{"formula": "NbO4Ru", "sg": "I41md", "xc": "r²SCAN", "principal EFG component Vzz at the Ru site [×10²¹ V/m²]": 7.54, "EFG asymmetry parameter η at the Ru site": 0.06, "absolute value of eQV_zz/h at the ruthenium nucleus [MHz]": 83.9, "Ru NQR frequency ν_NQR (highest line) [MHz]": 25.1, "principal EFG component Vzz at the Nb site [×10²¹ V/m²]": -7.57, "EFG asymmetry parameter η at the Nb site": 0.30}
{"formula": "F8PbSr2", "sg": "Cm", "xc": "r²SCAN", "principal EFG component Vzz at the Sr site [×10²¹ V/m²]": -6.85, "EFG asymmetry parameter η at the Sr site": 0.36, "absolute value of eQV_zz/h at the strontium nucleus [MHz]": 50.5, "Sr NQR frequency ν_NQR (highest line) [MHz]": 8.32, "principal EFG component Vzz at the Pb site [×10²¹ V/m²]": 23.5, "EFG asymmetry parameter η at the Pb site": 0.17}
{"formula": "BrF3Th", "sg": "Pnma", "xc": "r²SCAN", "principal EFG component Vzz at the Th site [×10²¹ V/m²]": 16.1, "EFG asymmetry parameter η at the Th site": 0.99, "absolute value of eQV_zz/h at the thorium nucleus [MHz]": 1213, "Th NQR frequency ν_NQR (highest line) [MHz]": 321, "principal EFG component Vzz at the Br site [×10²¹ V/m²]": -14.3, "EFG asymmetry parameter η at the Br site": 0.24}
{"formula": "Am2MgO6V", "sg": "C2/m", "xc": "r2SCAN+U", "principal EFG component Vzz at the Mg site [×10²¹ V/m²]": 0.58, "EFG asymmetry parameter η at the Mg site": 0.89, "absolute value of eQV_zz/h at the magnesium nucleus [MHz]": 2.80, "Mg NQR frequency ν_NQR (highest line) [MHz]": 0.753, "principal EFG component Vzz at the V site [×10²¹ V/m²]": 4.77, "EFG asymmetry parameter η at the V site": 0.67}
{"formula": "Au2CuTi2", "sg": "C2/m", "xc": "r²SCAN", "principal EFG component Vzz at the Cu site [×10²¹ V/m²]": -0.39, "absolute value of eQV_zz/h at the copper nucleus [MHz]": 2.06, "Cu NQR frequency ν_NQR (highest line) [MHz]": 1.05}
{"formula": "spinel magnesium gallium oxide", "xc": "r²SCAN", "principal EFG component Vzz at the Mg site [×10²¹ V/m²]": 0.00, "principal EFG component Vzz at the Ga site [×10²¹ V/m²]": -2.11, "EFG asymmetry parameter η at the Ga site": 0.00, "absolute value of eQV_zz/h at the gallium nucleus [MHz]": 8.71, "Ga NQR frequency ν_NQR (highest line) [MHz]": 4.36, "principal EFG component Vzz at the O site [×10²¹ V/m²]": -1.75}
{"formula": "CaSb3Ti", "sg": "Pbcm", "xc": "r2SCAN+rVV10", "principal EFG component Vzz at the Ca site [×10²¹ V/m²]": -0.58, "EFG asymmetry parameter η at the Ca site": 0.24, "absolute value of eQV_zz/h at the calcium nucleus [MHz]": 0.570, "Ca NQR frequency ν_NQR (highest line) [MHz]": 0.121, "principal EFG component Vzz at the Ti site [×10²¹ V/m²]": -2.90, "EFG asymmetry parameter η at the Ti site": 0.17}
{"formula": "BNb4Si", "sg": "P4/mcc", "xc": "r²SCAN", "principal EFG component Vzz at the B site [×10²¹ V/m²]": 1.24, "EFG asymmetry parameter η at the B site": 0.00, "absolute value of eQV_zz/h at the boron nucleus [MHz]": 1.22, "B NQR frequency ν_NQR (highest line) [MHz]": 0.608}
{"formula": "Mg6ZnIn2", "sg": "P-62m", "xc": "r²SCAN", "principal EFG component Vzz at the Zn site [×10²¹ V/m²]": 3.83, "EFG asymmetry parameter η at the Zn site": 0.00, "absolute value of eQV_zz/h at the zinc nucleus [MHz]": 11.3, "Zn NQR frequency ν_NQR (highest line) [MHz]": 3.39, "principal EFG component Vzz at the In site [×10²¹ V/m²]": 12.7, "EFG asymmetry parameter η at the In site": 0.00}
{"formula": "RuTa3", "sg": "P4/mmm", "xc": "r²SCAN", "principal EFG component Vzz at the Ru site [×10²¹ V/m²]": -6.93, "EFG asymmetry parameter η at the Ru site": 0.00, "absolute value of eQV_zz/h at the ruthenium nucleus [MHz]": 77.0, "Ru NQR frequency ν_NQR (highest line) [MHz]": 23.1}
{"formula": "C22H4F10N4O2", "sg": "P-1", "xc": "r2SCAN+rVV10", "principal EFG component Vzz at the O site [×10²¹ V/m²]": 13.4, "EFG asymmetry parameter η at the O site": 0.10, "absolute value of eQV_zz/h at the oxygen nucleus [MHz]": 8.31, "O NQR frequency ν_NQR (highest line) [MHz]": 2.49}
{"formula": "Ge2Y2Zr", "sg": "P4/mbm", "xc": "r²SCAN", "principal EFG component Vzz at the Y site [×10²¹ V/m²]": -0.66, "EFG asymmetry parameter η at the Y site": 0.13, "principal EFG component Vzz at the Zr site [×10²¹ V/m²]": 4.48, "EFG asymmetry parameter η at the Zr site": 0.00, "absolute value of eQV_zz/h at the zirconium nucleus [MHz]": 19.1, "Zr NQR frequency ν_NQR (highest line) [MHz]": 5.72}